Calculated properties

- MgBeO2 (space group Pca21): r2SCAN net moment 0.0 μB/atom